Calculated properties

Q: What does r2SCAN with HSE06 band edges give for a H interstitial in Ba4La3F17 (P1) (in the growth that favours it most) (remark: further charges may be stable)?
A: The charge-state +1 formation energy (EF at the VB maximum) is -2.65 eV and the charge-state -1 formation energy (EF at the VB maximum) is 6.79 eV.